First-principles data

| Crystal | Symmetry | Method | Result |
|---|---|---|---|
| InGa4P2As3 | I-4m2 | HSE06 | unit-cell volume 458.8 Å³; number of formula units Z 2; volume per atom 22.94 Å³ |
| intermetallic Cu3Sn | Pmmn | PBE | unit-cell volume (Z = 2) 117.2 Å³; volume per atom 14.65 Å³ |
| CBr4 | I-42m | PET-OMAD-S+D3(BJ) (machine-learned potential) | unit-cell volume (10 atoms) 268.0 Å³ |
| tantalum rhodium phosphide (TaRhP) | Pnma | r2SCAN | unit-cell volume (Z = 4) 168.8 Å³; volume per atom 14.07 Å³ |